DFT results

At the r²SCAN with HSE06 band edges level, Mg on Cu's site in Ca3Cu2Zn2As4 in P-3m1 shows a trap level Et − Ev (+/0) of 0.66 eV and a donor ionization energy (+/0) of 0.01 eV. According to DD-RSH-CAM, a P monovacancy in BaSi2P2 in P4_2mc has a trap level Et − Ev (+/0) of 0.59 eV, a donor ionization energy (+/0) of 0.73 eV, an acceptor ionization energy (0/−) of 0.84 eV and a trap depth Ec − Et (0/−) of 0.48 eV. At the r²SCAN+rVV10 with HSE06 band edges level, a Te monovacancy in CdAg2SiTe4 in I-42m shows a trap level Et − Ev (−/2−) of 0.91 eV and a trap depth Ec − Et (−/2−) of 0.20 eV. At the HSE level, a Li substitutional on Zn in Zn2HgS3 in Fdd2 (site 8a: 0 0 0.5) (remark: further charges may be stable) shows a trap level Et − Ev (+/−) of 0.15 eV and a trap depth Ec − Et (+/−) of 1.96 eV. According to DD-RSH-CAM, an O monovacancy in C6H2PO2F5 in P2_1 (site 2a: 0.26 0.17 0.03) has a trap level Et − Ev (2+/+) of 0.84 eV, a trap depth Ec − Et (2+/+) of 6.53 eV, a trap level Et − Ev (+/0) of 1.79 eV and a donor ionization energy (+/0) of 5.58 eV. At the r²SCAN with HSE06 band edges level, an Al monovacancy in AlGaZn3Se6 in R3 shows a trap level Et − Ev (2−/3−) of 1.73 eV and a trap depth Ec − Et (2−/3−) of 0.85 eV. At the HSE level, a Zn substitutional on Ge in amorphous Ge33.33O66.67 (arithmetic mean over sites) (remark: this method failed its lab check; a learned potential made the glass) shows an acceptor ionization energy (0/−) of 3.14 eV, a trap depth Ec − Et (0/−) of 2.08 eV, a trap level Et − Ev (−/2−) of 2.86 eV, a trap depth Ec − Et (−/2−) of 2.36 eV, a trap level Et − Ev (0/2−) of 3.00 eV and a trap depth Ec − Et (0/2−) of 2.22 eV. At the HSE level, a La antisite on the Rh site in orthorhombic RhLaO3 shows a trap level Et − Ev (+/0) of 0.41 eV and a donor ionization energy (+/0) of 1.72 eV. According to HSE, the N self-interstitial in Mg3N2 in Ia-3 has a trap level Et − Ev (+/0) of 1.79 eV, a donor ionization energy (+/0) of 0.97 eV, an acceptor ionization energy (0/−) of 2.31 eV and a trap depth Ec − Et (0/−) of 0.45 eV. According to r²SCAN with HSE06 band edges, Co on Ti's site in Sr5Ti2N6 in C2/c (remark: further charges may be stable) has a trap level Et − Ev (−/2−) of 2.21 eV and a trap depth Ec − Et (−/2−) of 0.38 eV. At the r²SCAN with HSE06 band edges level, a Li substitutional on Hg in velikite (SnHgCu2S4) shows an acceptor ionization energy (0/−) of 0.03 eV and a trap depth Ec − Et (0/−) of 0.66 eV. According to HSE, a W substitutional on Si in amorphous Si42.86N57.14 (arithmetic mean over sites) (remark: this method failed its lab check in oxides; a learned potential made the glass) has a trap level Et − Ev (2+/+) of 0.89 eV, a trap depth Ec − Et (2+/+) of 3.32 eV, a trap level Et − Ev (+/0) of 1.96 eV, a donor ionization energy (+/0) of 2.25 eV, an acceptor ionization energy (0/−) of 2.66 eV and a trap depth Ec − Et (0/−) of 1.55 eV.